Compound	Space group	Functional	Unit-cell volume (Z = 1) [Å³]
Cr2Nb4C3	P-3m1	DFT-PBE	115.2